We ran r²SCAN+rVV10 on glassy germanium-antimony-sulfur (44 at.% Ge, 20 at.% Sb and 36 at.% S) (remark: a learned potential made the glass; this method failed its lab check; its conductivities tend to be low) and found that its AF thermal conductivity at 600 K is 0.214 W/m-K.
We ran r²SCAN+rVV10 on glassy Si-La-Mg-K-O (cation ratio Si:La:Mg:K = 56:30:8:6) (remark: a learned potential made the glass; this method failed its lab check; its conductivities tend to be low) and found that its AF thermal conductivity at 600 K is 0.738 W/m-K.
We ran r²SCAN+rVV10 on amorphous La75Mg25 oxide (remark: a learned potential made the glass; this method failed its lab check; its conductivities tend to be low) and found that its AF thermal conductivity at 600 K is 0.829 W/m-K.
We ran r²SCAN+rVV10 on amorphous Al65La25Sr10 oxide (remark: a learned potential made the glass; this method failed its lab check; its conductivities tend to be low) and found that its AF thermal conductivity at 100 K is 0.396 W/m-K, its AF thermal conductivity at 150 K is 0.567 W/m-K, its AF thermal conductivity at 200 K is 0.691 W/m-K, its AF thermal conductivity at 250 K is 0.781 W/m-K, its AF thermal conductivity at 400 K is 0.928 W/m-K and its AF thermal conductivity at 500 K is 0.975 W/m-K.
When glassy Al/Mg-doped SiO$_{2}$ (10 cation % Al and 6 cation % Mg) is calculated with r²SCAN+rVV10 (remark: a learned potential made the glass; this method failed its lab check; its conductivities tend to be low), the AF thermal conductivity at 600 K is 1.15 W/m-K.
We ran r²SCAN+rVV10 on glassy Si-Al-B-O (cation ratio Si:Al:B = 61:27:12) (remark: a learned potential made the glass; this method failed its lab check; its conductivities tend to be low) and found that its AF thermal conductivity at 100 K is 0.438 W/m-K, its AF thermal conductivity at 150 K is 0.611 W/m-K, its AF thermal conductivity at 200 K is 0.734 W/m-K, its AF thermal conductivity at 250 K is 0.823 W/m-K, its AF thermal conductivity at 400 K is 0.980 W/m-K and its AF thermal conductivity at 500 K is 1.04 W/m-K.
We ran r²SCAN+rVV10 on glassy Zr-doped La$_{2}$O$_{3}$ (17 cation % Zr) (remark: a learned potential made the glass; this method failed its lab check; its conductivities tend to be low) and found that its AF thermal conductivity at 600 K is 0.842 W/m-K.
We ran r²SCAN+rVV10 on glassy germanium-tellurium-selenium (45 at.% Ge, 39 at.% Te and 16 at.% Se) (remark: a learned potential made the glass; this method failed its lab check; its conductivities tend to be low) and found that its AF thermal conductivity at 600 K is 0.163 W/m-K.